* tetragonal Tl2AgCuI4 [I-42m]: HSE06 calculated Eg (direct) 1.80 eV, calculated band gap including spin-orbit coupling 1.52 eV, calculated lowest direct energy gap with spin–orbit effects 1.52 eV
* triclinic In2CrCl2F2 [P-1]: r²SCAN+U+rVV10 calculated Eg (direct) 1.41 eV
* orthorhombic cyanogen chloride (CNCl) [Pmmn]: r2SCAN calculated Eg (direct) 6.38 eV
* trigonal cesium tellurite (Cs2TeO3) [P321]: HSE06 calculated Eg (direct) 4.86 eV, calculated band gap including spin-orbit coupling 4.69 eV, calculated lowest direct energy gap with spin–orbit effects 4.86 eV
* tetragonal Na4ZrMo4O16 [I41/a]: HSE06 calculated Eg (direct) 5.11 eV, calculated band gap including spin-orbit coupling 5.11 eV
* tetragonal lead tellurite (PbTeO3) [P41]: r2SCAN calculated Eg (direct) 3.28 eV
* orthorhombic LuAcS3 [Cmcm]: HSE06 calculated Eg (direct) 2.27 eV, calculated band gap including spin-orbit coupling 1.73 eV, calculated lowest direct energy gap with spin–orbit effects 2.26 eV
* rhombohedral NaLiF2 [R-3m]: HSE06 calculated Eg (direct) 9.60 eV, calculated band gap including spin-orbit coupling 9.58 eV
* MgAuF6 [C2/c]: r2SCAN calculated Eg (direct) 1.10 eV, calculated band gap including spin-orbit coupling 1.01 eV
* GaAl4As5 [R3m]: HSE06 calculated Eg (direct) 2.10 eV, calculated band gap including spin-orbit coupling 1.95 eV, formation energy with respect to competing phases 4 meV/atom
* tetragonal TlAg2AlSe4 [I-4]: r²SCAN+rVV10 calculated Eg (direct) 0.46 eV, calculated band gap including spin-orbit coupling 0.42 eV
* monoclinic CeCdCl6 [C2/m]: r²SCAN+rVV10 calculated Eg (direct) 1.59 eV
* trigonal PoSe2 [P-3m1]: HSE06+D3 calculated Eg (direct) 0.60 eV, ρ 7.47 g/cm³, formation energy with respect to competing phases -64 meV/atom
* monoclinic PmBiO4 [C2/c]: HSE06 (remark: 4f levels left out) calculated Eg (direct) 2.36 eV, calculated band gap including spin-orbit coupling 2.30 eV, calculated lowest direct energy gap with spin–orbit effects 2.38 eV
* trigonal NaYCoCl6 [P-31c]: HSE06 calculated Eg (direct) 4.56 eV
* zinc blende aluminum phosphide [F-43m]: GW (G0W0@r²SCAN) calculated Eg (direct) 4.49 eV, quasiparticle weight at the valence band maximum 0.77, spectral weight of the quasiparticle peak at the CBM 0.80; vs observed: smallest direct gap = 3.62 eV (zincblende, 298 K)
* orthorhombic calcium thiogallate (CaGa2S4) [Cccm]: HSE06 calculated Eg (direct) 3.92 eV, calculated band gap including spin-orbit coupling 3.78 eV; vs observed: CaGa2S4 (orthorhombic, Fddd): band gap = 4.2 eV
* Cs3ScTa2O8 [P-3m1]: r2SCAN calculated Eg (direct) 4.99 eV, calculated band gap including spin-orbit coupling 4.87 eV
* monoclinic Sc2V4O9 [P2/c]: r²SCAN+U calculated Eg (direct) 1.04 eV
* rhombohedral Ba3DyRhO6 [R-3c]: HSE06 (remark: 4f levels left out) calculated Eg (direct) 3.91 eV
* cubic YVF6 [Fm-3m]: HSE06 calculated Eg (direct) 3.72 eV
* triclinic K2Mn(SO4)2·2H2O [P-1], r2SCAN+U relaxed structure: GLLB-SC calculated Eg (direct) 8.18 eV
* rhombohedral LaMg3Bi3 [R-3]: HSE06 calculated Eg (direct) 1.39 eV, calculated band gap including spin-orbit coupling 0.48 eV, calculated lowest direct energy gap with spin–orbit effects 0.84 eV
* cubic Mn2Fe2O7 [Fd-3m]: HSE06 calculated Eg (direct) 2.27 eV
* C10H8O4 [P-1]: HSE06 calculated Eg (direct) 2.73 eV, calculated band gap including spin-orbit coupling 2.73 eV
* C10H14CdN4O4 [P-1]: HSE06 calculated Eg (direct) 6.02 eV, calculated band gap including spin-orbit coupling 5.99 eV
* tetragonal SrCo4In2Ge4 [I-42m]: HSE06 calculated Eg (direct) 0.66 eV, calculated band gap including spin-orbit coupling 0.44 eV
* monoclinic C13H9Cu2IN4 [P21/m]: HSE06 calculated Eg (direct) 2.41 eV, calculated band gap including spin-orbit coupling 2.34 eV, calculated lowest direct energy gap with spin–orbit effects 2.36 eV
* orthorhombic InSnGeN3 [Pmn21], spin-paired calculation: r²SCAN+rVV10 calculated Eg (direct) 1.30 eV
* monoclinic K3PaCl7 [Cm]: HSE06 calculated Eg (direct) 3.27 eV
* SrBeZr2N4 [Cmcm]: r2SCAN calculated Eg (direct) 1.09 eV
* double perovskite Ba2YSbO6: GW (G0W0@r²SCAN) calculated Eg (direct) 6.34 eV, quasiparticle weight at the valence band maximum 0.77, spectral weight of the quasiparticle peak at the CBM 0.83, calculated band gap including spin-orbit coupling 6.34 eV, calculated lowest direct energy gap with spin–orbit effects 6.34 eV